Computed values

PBEsol run on monoclinic Mg₂AlGeP (P2₁/m, no. 11) finished: cell volume V = 197.7 Å³, number of formula units Z = 2
r2SCAN+rVV10 run on monoclinic NaCdAuO₂ (C2/m, no. 12) finished: cell volume V = 284.0 Å³, number of atoms in the cell = 20
r2SCAN+rVV10 run on CsCuZrTe2S (Cmcm) finished: cell volume V = 683.3 Å³, number of atoms in the cell = 24
HSE06 run on Cr4Zn2CS (P-3m1) (remark: not the ground state; doubtful: the cell isn't fully relaxed) finished: cell volume V (Z = 1) = 111.3 Å³
r²SCAN run on hexagonal Rb₂TaSbO₆ (P6̄m2, no. 187) finished: cell volume V (20 atoms) = 294.4 Å³
LDA run on trigonal CdZnSe₂ (P3m1, no. 156) finished: cell volume V = 387.4 Å³, number of formula units Z = 4, volume per atom = 24.21 Å³
r2SCAN+rVV10 run on rhombohedral Bi₆MnSe₁₀ (R3̄m, no. 166) finished: cell volume V (hexagonal axes) = 1424 Å³, number of atoms in the cell = 51
r²SCAN run on rhombohedral Sc₃HfN (R3̄m, no. 166) finished: cell volume V (hexagonal axes) = 1134 Å³, number of atoms in the cell = 60
BEEF-vdW run on Ca2PtAu (Amm2) finished: cell volume V = 201.1 Å³, number of atoms in the cell = 8, volume per atom = 25.13 Å³
r²SCAN run on rhombohedral Hf₂CP (R3m, no. 160) finished: cell volume V (hexagonal axes, Z = 3) = 232.7 Å³
PET-OMat-S (machine-learned potential) run on rhombohedral Sr₂La₂ZnW₂O₁₂ (R3̄m, no. 166) finished: cell volume V (hexagonal axes, Z = 3) = 755.3 Å³, volume per atom = 13.25 Å³
r2SCAN+U run on monoclinic LiNiSi₄O₁₀ (P2/c, no. 13) finished: cell volume V = 439.4 Å³, number of formula units Z = 2
r²SCAN run on hexagonal Nb₂Co₃Zn (P6₃/mmc, no. 194) finished: cell volume V = 162.8 Å³, number of formula units Z = 2
r²SCAN run on Li4RhTiO6 (C2) finished: cell volume V = 211.7 Å³, number of formula units Z = 2, volume per atom = 8.820 Å³
PBEsol run on cubic FeCo₂Pb (Fm3̄m, no. 225) finished: cell volume V (Z = 4) = 217.6 Å³, volume per atom = 13.60 Å³
PBE+D3(BJ) run on hexagonal AlInN₂ (P6̄m2, no. 187) finished: cell volume V = 69.55 Å³, number of formula units Z = 1, volume per atom = 17.39 Å³